Calculated properties

Q: What does r²SCAN+U+rVV10 give for tetragonal Cu2CaO2 (I41/amd)?
A: The cell volume V (20 atoms) is 254.8 Å³ and the volume per atom is 12.74 Å³.

Task: estimate the r2SCAN meta-GGA result for rhombohedral Mn5Na2As4 (R-3m).
Answer: volume of the unit cell (hexagonal axes, Z = 3) 668.2 Å³

Q: What does r2SCAN meta-GGA give for trigonal InLiS2 (P3m1)?
A: The cell volume V (Z = 1) is 82.00 Å³ and the volume per atom is 20.50 Å³.

Task: estimate the DFT (PBEsol) result for triclinic V11Se16 (P-1).
Answer: unit-cell volume 470.1 Å³ and number of atoms in the cell 27

Task: estimate the r2SCAN meta-GGA result for trigonal WTi2 (P-3m1).
Answer: cell volume V 49.02 Å³ and number of atoms in the cell 3

Task: estimate the DFT (PBE) result for hexagonal Cu5Ca (P6/mmm).
Answer: cell volume V 92.37 Å³ and number of formula units Z 1

Q: What does DFT (PBE) give for hexagonal ordered Si0.5Sn0.5 (P63mc)?
A: The volume of the conventional unit cell is 111.3 Å³, the number of atoms in the cell is 4 and the volume per atom is 27.83 Å³.

Q: What does r²SCAN+rVV10 give for rhombohedral BiSbSe3 (R3m)?
A: The unit cell volume (hexagonal axes) is 422.6 Å³ and the number of atoms in the cell is 15.